DFT results

With Boltzmann equation in PET-MAD, on a structure that the potential relaxed and DFT didn't, we obtain for iridarsenite (IrAs2) (temperature: 300) a mean LTC at 300 K (phonon Boltzmann equation, machine-learned force field) of 25.15 W m⁻¹ K⁻¹, a lattice thermal conductivity along the most conductive direction at 300 K from the Boltzmann transport equation with a machine-learned potential of 27.57 W m⁻¹ K⁻¹, a lowest directional lattice thermal conductivity at 300 K from the Boltzmann transport equation with a machine-learning interatomic potential of 22.44 W m⁻¹ K⁻¹, a max-to-min anisotropy ratio of the phonon thermal conductivity at 300 K from BTE calculations with a machine-learned force field of 1.23, a mean lattice contribution to the thermal conductivity at 300 K with all elements monoisotopic (Boltzmann equation, machine-learnt potential) of 25.25 W m⁻¹ K⁻¹ and a phonon ⟨Γ/ω⟩ at 300 K (MLIP, BTE) of 0.3 %.
With Boltzmann equation in PET-MAD, on a structure that the potential relaxed and DFT didn't, we obtain for Tl2HfSe3 [P21/m] (temperature: 300) a mean LTC at 300 K (phonon Boltzmann equation, machine-learned force field) of 0.65 W m⁻¹ K⁻¹, a lattice thermal conductivity along the most conductive direction at 300 K from the Boltzmann transport equation with a machine-learned potential of 1.10 W m⁻¹ K⁻¹, a lowest directional lattice thermal conductivity at 300 K from the Boltzmann transport equation with a machine-learning interatomic potential of 0.35 W m⁻¹ K⁻¹, a max-to-min anisotropy ratio of the phonon thermal conductivity at 300 K from BTE calculations with a machine-learned force field of 3.13, a mean lattice contribution to the thermal conductivity at 300 K with all elements monoisotopic (Boltzmann equation, machine-learnt potential) of 0.65 W m⁻¹ K⁻¹ and a phonon ⟨Γ/ω⟩ at 300 K (MLIP, BTE) of 3.5 %.
With Boltzmann equation in PET-MAD (on a structure that the potential relaxed and DFT didn't), we obtain for Cs4ZnP2 [R-3m] (temperature: 300) a mean LTC at 300 K (phonon Boltzmann equation, machine-learned force field) of 0.60 W m⁻¹ K⁻¹, a lattice thermal conductivity along the most conductive direction at 300 K from the Boltzmann transport equation with a machine-learned potential of 0.60 W m⁻¹ K⁻¹, a lowest directional lattice thermal conductivity at 300 K from the Boltzmann transport equation with a machine-learning interatomic potential of 0.50 W m⁻¹ K⁻¹, a max-to-min anisotropy ratio of the phonon thermal conductivity at 300 K from BTE calculations with a machine-learned force field of 1.19, a mean lattice contribution to the thermal conductivity at 300 K with all elements monoisotopic (Boltzmann equation, machine-learnt potential) of 0.60 W m⁻¹ K⁻¹ and a phonon ⟨Γ/ω⟩ at 300 K (MLIP, BTE) of 4.9 %.
Calculations on Na2CuP [Cmcm] (temperature: 300) with Boltzmann equation in PET-MAD, on a structure that the potential relaxed and DFT didn't yield a mean LTC at 300 K (phonon Boltzmann equation, machine-learned force field) of 2.93 W m⁻¹ K⁻¹, a lattice thermal conductivity along the most conductive direction at 300 K from the Boltzmann transport equation with a machine-learned potential of 3.87 W m⁻¹ K⁻¹, a lowest directional lattice thermal conductivity at 300 K from the Boltzmann transport equation with a machine-learning interatomic potential of 2.45 W m⁻¹ K⁻¹, a max-to-min anisotropy ratio of the phonon thermal conductivity at 300 K from BTE calculations with a machine-learned force field of 1.58, a mean lattice contribution to the thermal conductivity at 300 K with all elements monoisotopic (Boltzmann equation, machine-learnt potential) of 2.94 W m⁻¹ K⁻¹ and a phonon ⟨Γ/ω⟩ at 300 K (MLIP, BTE) of 2.5 %.
With Boltzmann equation in PET-OMat, on a structure that the potential relaxed and DFT didn't, we obtain for Nd3NbO7 [Cmc21] (temperature: 300) a mean LTC at 300 K (phonon Boltzmann equation, machine-learned force field) of 2.22 W m⁻¹ K⁻¹, a lattice thermal conductivity along the most conductive direction at 300 K from the Boltzmann transport equation with a machine-learned potential of 2.98 W m⁻¹ K⁻¹, a lowest directional lattice thermal conductivity at 300 K from the Boltzmann transport equation with a machine-learning interatomic potential of 1.77 W m⁻¹ K⁻¹, a max-to-min anisotropy ratio of the phonon thermal conductivity at 300 K from BTE calculations with a machine-learned force field of 1.68, a mean lattice contribution to the thermal conductivity at 300 K with all elements monoisotopic (Boltzmann equation, machine-learnt potential) of 2.23 W m⁻¹ K⁻¹ and a phonon ⟨Γ/ω⟩ at 300 K (MLIP, BTE) of 3.9 %.